Simulation summary

r2SCAN meta-GGA predicts that GaIr2O6 (space group P321) has a density of states at the Fermi energy including spin-orbit interaction of 0.48 per eV per atom.
r2SCAN meta-GGA predicts that Ta2Fe21B6 (space group Fm-3m) has a density of states at the Fermi energy including spin-orbit interaction of 0.65 per eV per atom and a cohesive energy per atom with spin-orbit coupling (SOC) of 5.31 eV atom⁻¹.
r2SCAN meta-GGA predicts that Au8GaSi2 (space group C2/m) has a density of states at the Fermi energy including spin-orbit interaction of 0.24 per eV per atom.
r2SCAN meta-GGA predicts that YSc2Pt2In3 (space group Amm2) has a density of states at the Fermi energy including spin-orbit interaction of 0.51 per eV per atom.
r2SCAN meta-GGA predicts that SrPt2GaSn (space group P21/m) has a density of states at the Fermi energy including spin-orbit interaction of 0.55 per eV per atom.
r2SCAN meta-GGA gives ScHf2NiIr2Al3 (space group Amm2) a density of states at the Fermi energy including spin-orbit interaction of 0.53 per eV per atom and a cohesive energy per atom with spin-orbit coupling (SOC) of 5.81 eV atom⁻¹.
r2SCAN meta-GGA predicts that Mg2ZrAu3 (space group P4/mmm) has a density of states at the Fermi energy including spin-orbit interaction of 0.43 per eV per atom.
r2SCAN meta-GGA gives TiAsTe (space group Immm) a density of states at the Fermi energy including spin-orbit interaction of 0.11 per eV per atom.